Simulation summary

Crystal & Symmetry & System & Method & Remark & Result & expt. \\
\hline
Mg0.375Cu0.625WO4 & P2/c & random alloy & DFT (r2SCAN) & The cell didn't keep the structure that is given, since it was strained by 5%, so its values are those of a distorted form & cell volume per atom 11.0 Å³ per atom & - \\
Ag$_2$Al$_2$S$_3$Se & C2 & - & DFT (r2SCAN) & - & formation energy -0.87 eV per atom & - \\
Au$_3$Cu intermetallic & P6$_3$/mmc & - & DFT (PBEsol) & - & density of states N(E) averaged over approximately E$_F$ ± 0.2 eV 0.285 states/eV per atom; relative energy E$_{rel}$ (reference: Pm-3m structure) 6.60 meV atom⁻¹ & - \\
C$_{15}$H$_{13}$FN$_2$S & P-1 & - & hybrid DFT (HSE06) & - & calculated smallest direct gap 3.60 eV; calculated band gap including spin-orbit coupling 3.60 eV & - \\
CH6CaCl3N3 & Pnma & - & r2SCAN+rVV10 & - & C 2p electron count per atom (filled states) 1.8; occupied C 2p band centre relative to the VBM -5.82 eV; N 2p electron count per atom (filled states) 4.2; occupied N 2p band centre relative to the VBM -4.60 eV; H 1s electron count per atom (filled states) 0.5; occupied H 1s band centre relative to the VBM -6.87 eV & - \\
Zr2WO6 & P42/nmc & - & r2SCAN+U & - & cell volume per atom 10.8 Å³ per atom & - \\
Ba$_6$MgZn$_5$ intermetallic & Cmmm & - & DFT (r2SCAN) & - & hyperbolic bandwidth 0.00 eV; interband ε$_2$ averaged over 800–2500 nm 23 & - \\
LaIr$_2$GaSn intermetallic & P4/nmm & - & DFT (r2SCAN) & - & (ρλ)_max (worst transport axis) 21.5 ×10⁻¹⁶ Ω m² & - \\
Ag$_2$HgO$_4$Si & Fmm2 & electron transport & r2SCAN+SOC & The undoped crystal's own electrons and holes change the coefficient by 10 μV/K or more up to 10¹⁹ per cm³ at 300 K, up to 10¹⁹ at 600 K and up to 10²⁰ at 900 K, and the second set's often at heavier doping and lower temperature too. Those values hang on the gap, and on giving electrons and holes the same relaxation time. r2SCAN usually makes a gap too narrow. HSE06 gives these bands a gap of 1.09 eV & (PF/τ)_max (300 K, abs(S) ≥ 100 μV/K) 2.1 ×10¹⁰ W/(m K² s) & - \\
GeSi$_3$W$_2$ & P2$_1$/m & neutral Ge vacancy (VGe), 24 atoms per supercell, pure elements as reference & DFT (r2SCAN) & - & E$_{form}$ 1.92 eV & - \\
Cd$_{0.886}$Zn$_{0.114}$Se & P6$_3$mc & chemically disordered alloy & r2SCAN+rVV10 & - & formation energy -0.73 eV per atom & - \\
half-Heusler AgMgSb & - & - & r2SCAN+rVV10 & - & imaginary part of the interband dielectric function at 3 eV 36; imaginary part of the interband dielectric function at 5 eV 7.1 & - \\
silver chromium oxide Ag$_2$Cr$_2$O$_7$ & P-1 & hole carriers & HSE06+SOC & - & Seebeck coefficient (1e+18 cm⁻³ doping, 900 K) 798 μV K⁻¹; Seebeck coefficient (1e+19 cm⁻³ doping, 900 K) 600 μV K⁻¹; Seebeck coefficient (1e+20 cm⁻³ doping, 900 K) 401 μV K⁻¹; Seebeck coefficient (1e+21 cm⁻³ doping, 900 K) 203 μV K⁻¹ & - \\
Ca2BiPtO6 & P21/c & (111) surface, ending in O over 3 O & DFT (r2SCAN) & - & half the trace of the surface stress tensor (tensile positive) 0.9 N/m & - \\
nickel gallium oxide NiGa$_2$O$_4$ & Imma & (001) face, top layer half a plane of Ga$_2$O$_4$, then Ga, from the bulk band edges & r2SCAN+U & - & surface electron affinity (EA) 6.20 eV & - \\
beta-Zr(310) surface & Im-3m & top layer Zr, then Zr & DFT (r2SCAN) & - & work function 3.46 eV & Zr (β (bcc), Im-3m): work function = 4 eV (polycrystal) \\